Simulation summary

Crystal & Symmetry & Theory & Shear modulus of elasticity [GPa] & Modulus of elasticity [GPa] & Lateral contraction ratio ν & Volumetric mass density [g/cm³] & Bulk modulus [GPa] & Ranganathan–Ostoja-Starzewski anisotropy index \\
\hline
layered double perovskite CdCl12Cs4Sb2 & - & r²SCAN+rVV10 & 9.4 & 24.0 & 0.28 & 3.66 & 18.4 & 0.09 \\
cubic BiSb3Sn4 & Pm-3m & r²SCAN+rVV10 & 29.2 & 75.2 & 0.29 & 7.48 & 58.8 & 1.9 \\